At the DFT-r2SCAN level, Ba8V7O22 (R-3m) shows a net moment of 1.00 μB/formula unit.

At the r²SCAN+rVV10 level, Li2PaBr6 (P-31m) (remark: the magnetic order is undecided) shows a net moment of 1.00 μB/formula unit.

According to r²SCAN+U, Co2CrSbO6 (R3) has a net moment of 3.0 μB/formula unit.

At the DFT-r2SCAN level, Cu2Ga2Te3S (C2) shows a net moment of 0.00 μB/formula unit.

At the DFT-PBE level, Fe9PtNi2 (P4/mmm) (remark: another spin order may be lower) shows a net moment of 25.35 μB/formula unit.

According to DFT-r2SCAN, Sr3SnS4 (I-43m) has a net moment of 0.00 μB/formula unit.

According to r²SCAN+rVV10, CuSc2O3(TeO3) (P-1) has a net moment of 0.00 μB/formula unit.

At the DFT-PBE level, Re3S2Br5 (R3) shows a net moment of 0.00 μB/formula unit.